Calculated properties

formula & symmetry & case & method & result \\
\hline
monoclinic W2HoKO8 & - & at 600 kelvin & r2SCAN meta-GGA & lattice thermal conductivity κ_L of an individual 100 nm crystallite along the a axis 1.4 W m⁻¹ K⁻¹; lattice thermal conductivity along the b axis within a single 100 nm grain 1.1 W m⁻¹ K⁻¹; intragranular κ_lat along the c axis (grain size 100 nm) 1.9 W m⁻¹ K⁻¹ \\
Co2TeO6 & P-31m & - & r2SCAN+rVV10 & mass density 5.83 g/cm^3; signed distance to the hull of all other phases (positive above) 79 meV per atom; cohesive energy (E_coh) 4.47 eV atom⁻¹ \\